Simulation summary

Zr3Ba4S10 (P2_1/c, No. 14) by r²SCAN+rVV10 -> Fröhlich coupling α of the electrons 1.52, binding of the electrons' large polaron 56.32 meV, mass of the electrons' large polaron 0.565 mₑ, mean energy of the longitudinal polar phonons 36 meV, static permittivity behind the polarons 42.5
HfSiO4 (I4_1/amd, No. 141) by DFT (r2SCAN) -> Fröhlich coupling α of the electrons 4.78, binding of the electrons' large polaron 395.7 meV, Fröhlich coupling α of the holes 4.22, binding of the holes' large polaron 346.1 meV, electronic permittivity behind the polarons 3.71, static permittivity behind the polarons 11.6